Within DFT (r2SCAN), Y2Mg in Cmcm (remark: metallic, and in good metals electrons carry most of the heat) is found to have a B/G of 2.09, a longitudinal wave speed cL of 4.28 km s⁻¹, a speed of sound (transverse waves) of 2.32 km s⁻¹, a mean sound speed of 2.59 km s⁻¹, a T_Debye of 249 K and a glass limit of κ_lat of 0.52 W/m·K.